When Cu3GaS4 (I-42m, No. 121) is calculated with r2SCAN, the magnetic moment is 0.00 μB/formula unit.
We ran PBEsol on Li3Sc2V2C (R-3m, No. 166) and found that its magnetic moment is 0.00 μB/formula unit.
We ran r2SCAN on TaVO4 (I4_1md, No. 109) and found that its magnetic moment is 2.00 μB/formula unit.
When SrAgGe (P63/mmc) is calculated with r2SCAN, the magnetic moment is 0.43 μB/formula unit.